First-principles data

When La3AgSnSe7 (P63) is calculated with r2SCAN+rVV10 and r2SCAN (remark: signs depend on the cell's orientation), the d14 coefficient is 1.9 pC/N, the d15 coefficient is 5.6 pC/N, the d31 coefficient is 10.2 pC/N and the d33 coefficient is -20.4 pC/N. When Al2CS (P-4m2) is calculated with r2SCAN meta-GGA (remark: signs depend on the cell's orientation), the d15 coefficient is -0.7 pC/N and the d31 coefficient is 0.6 pC/N. We ran r2SCAN meta-GGA on La3Si2O7Cl3 (P21) (remark: signs depend on the cell's orientation) and found that its d14 coefficient is 2.4 pC/N, its d16 coefficient is -5.0 pC/N, its d21 coefficient is -0.9 pC/N, its d22 coefficient is -3.1 pC/N, its d23 coefficient is -1.4 pC/N and its d25 coefficient is 2.2 pC/N. When MnP4O12 (P21) is calculated with r2SCAN+U and HSE06 (remark: signs depend on the cell's orientation), the d34 coefficient is 4.0 pC/N and the d36 coefficient is 0.8 pC/N. When ScGe2TaO8 (I-4m2) is calculated with r2SCAN meta-GGA (remark: signs depend on the cell's orientation), the d15 coefficient is -6.6 pC/N and the d31 coefficient is -0.8 pC/N. We ran r2SCAN meta-GGA on IrAsTe (P213) (remark: signs depend on the cell's orientation) and found that its d14 coefficient is 1.7 pC/N. When Cu2HgSiTe3S (Cm) is calculated with r2SCAN+rVV10 and r2SCAN (remark: signs depend on the cell's orientation), the d31 coefficient is 3.5 pC/N, the d32 coefficient is 0.9 pC/N, the d33 coefficient is -1.9 pC/N and the d35 coefficient is -0.2 pC/N. We ran r2SCAN meta-GGA on CdBeO2 (Pna21) (remark: signs depend on the cell's orientation) and found that its d15 coefficient is -12.4 pC/N, its d24 coefficient is -6.5 pC/N, its d31 coefficient is -1.3 pC/N, its d32 coefficient is -6.6 pC/N and its d33 coefficient is 7.6 pC/N. When ordered Mg0.25Hg0.25Cd0.5S (I-42m) is calculated with r2SCAN+rVV10 and r2SCAN (remark: signs depend on the cell's orientation), the d14 coefficient is 16.0 pC/N and the d36 coefficient is 16.3 pC/N. When SrHgGeSe4 (Ama2) is calculated with r2SCAN+rVV10 and r2SCAN (remark: signs depend on the cell's orientation), the d15 coefficient is -6.2 pC/N, the d24 coefficient is -4.3 pC/N, the d31 coefficient is -1.5 pC/N, the d32 coefficient is -2.8 pC/N and the d33 coefficient is 0.0 pC/N. We ran r2SCAN+rVV10 and r2SCAN on GaPTeSe3 (P1) (remark: signs depend on the cell's orientation) and found that its d21 coefficient is 9.2 pC/N, its d22 coefficient is 7.3 pC/N, its d23 coefficient is -10.2 pC/N, its d24 coefficient is 0.2 pC/N, its d25 coefficient is 5.7 pC/N and its d26 coefficient is 5.0 pC/N.